- BaCa2Si6 (Immm): r2SCAN meta-GGA calculated VBM–CBM gap 0.00 eV
- CaPdF4 (I4/mcm): r²SCAN with spin–orbit coupling (remark: The undoped crystal's own electrons and holes change the coefficient by 10 μV/K or more up to 10¹⁹ per cm³ at 900 K, and the second set's often at heavier doping and lower temperature too. Those values, of which some even have their sign reversed, hang on the gap, and on giving electrons and holes the same relaxation time. r2SCAN usually makes a gap too narrow. HSE06 gives these bands a gap of 3.42 eV; The holes are so heavy that they may hop rather than move in bands, which the calculation assumes) a-axis Seebeck coefficient α_a (undoped, T = 900 K) -788 μV/K, intrinsic Seebeck coefficient along the c axis at 900 K -795 μV/K
- Y0.4O0.6 glass, substitutional Ga impurity at the Y site (Ga_{Y}): HSE06 hybrid DFT (remark: this method missed its lab check; a learned potential made the glass) site-to-site standard deviation of the vertical transition level (-1 → 0) relative to the valence band maximum 0.48 eV, site-to-site standard deviation of the vertical transition level (-1 → -2) relative to the valence band maximum 0.38 eV, site-to-site standard deviation of the vertical transition level (-2 → -1) relative to the valence band maximum 0.22 eV
- InAl3Sb4 (I-42m): DFT-LDA formation enthalpy -0.15 eV atom⁻¹
- In4Co4BiSb3 (P-43m), +2% uniaxial strain along [110], other dimensions held: GGA-PBEsol lowest optical-branch frequency at the BZ center (negative for an imaginary mode) 54.72 cm^-1
- CsTmZnTe3 (Cmcm), substitutional Zr impurity at the Tm site (Zr_{Tm}): r²SCAN+rVV10 with HSE06 band edges (remark: 4f levels left out) transition level ε(1+/0) measured from the VBM 1.14 eV, transition level ε(1+/0) measured down from the CBM 0.95 eV, transition level ε(0/1-) measured from the VBM 1.86 eV, transition level ε(0/1-) measured down from the CBM 0.23 eV
- Tl2PbGeBr6 (R3): GGA-PBEsol lowest optical-branch frequency at the BZ center (negative for an imaginary mode) 30.23 cm^-1, average electronic part of the relative permittivity 5.945, direction-averaged n(0) 2.438
- Sc6WSb2 (P-62m): r2SCAN meta-GGA unscreened intraband plasma energy 1.19 eV, smallest eigenvalue of the unscreened plasma frequency tensor 1.01 eV, lowest plasmon energy 14.70 eV, −ε_1/ε_2 at 633 nm 0.19, fraction of incident sunlight absorbed by an opaque specimen 49 %, daylight transmittance of a 10 nm film 31 %
- Rh5RuAl6 (Cmmm): GGA-PBEsol average volume per atom 13.1 Å^3/atom
- γ-TaON(100) slab, N termination above Ta, from the bulk band edges: HSE06 hybrid DFT surface ionisation energy 7.59 eV
- Ni, +1.5% uniaxial strain along [111]: PBEsol+DMFT largest lasting magnetic moment of any d shell in the paramagnetic regime 0.325 μB, instantaneous d-shell moment (maximum over sites) 1.040 μB, mass enhancement m*/m 2.295
- stannite-type Cu2ZnSnSe4, -2.4% uniaxial strain along [110]: r2SCAN meta-GGA elastic strain energy 3.169 meV per atom, uniaxial stress (+ tensile, − compressive) -1.849 GPa